Calculated properties

rhombohedral Sc2H4S (R-3m)
functional: r²SCAN
Re ε_r at 633 nm wavelength: 8.5
Im(ε) at 633 nm: 3.5

monoclinic Ta2PtS6 (C2/m)
functional: r²SCAN+rVV10
Re ε_r at 633 nm wavelength: 10
Im(ε) at 633 nm: 3.8

orthorhombic Mo3Rh3Pd2 (Immm)
functional: r²SCAN
Re ε_r at 633 nm wavelength: -7.8
Im(ε) at 633 nm: 50

Ba2NiPtN (P4/mmm)
functional: r²SCAN
Re ε_r at 633 nm wavelength: 5.4
Im(ε) at 633 nm: 8.8

YPdIn6 (P4/mmm)
functional: r²SCAN
Re ε_r at 633 nm wavelength: -7.6
Im(ε) at 633 nm: 35

tetragonal MnCo2ZnC (P4/mmm)
functional: r²SCAN
Re ε_r at 633 nm wavelength: 5.7
Im(ε) at 633 nm: 17

tetragonal Ca2IrAuN (P4/mmm)
functional: r²SCAN
Re ε_r at 633 nm wavelength: -5.6
Im(ε) at 633 nm: 13

monoclinic Sr3Au2Bi2 (C2/m)
functional: r²SCAN+rVV10
Re ε_r at 633 nm wavelength: 7.8
Im(ε) at 633 nm: 8.3

Y3Rh2Ga9 (Immm)
functional: r²SCAN
Re ε_r at 633 nm wavelength: 0.89
Im(ε) at 633 nm: 30

hexagonal Rh2SbTe2 (P6_3/mmc)
functional: r²SCAN+rVV10
Re ε_r at 633 nm wavelength: -6.2
Im(ε) at 633 nm: 16

orthorhombic SrPtGa2 (Cmcm)
functional: r²SCAN
Re ε_r at 633 nm wavelength: -7.2
Im(ε) at 633 nm: 17

Au5Sn (R32)
functional: r²SCAN
Re ε_r at 633 nm wavelength: -17
Im(ε) at 633 nm: 14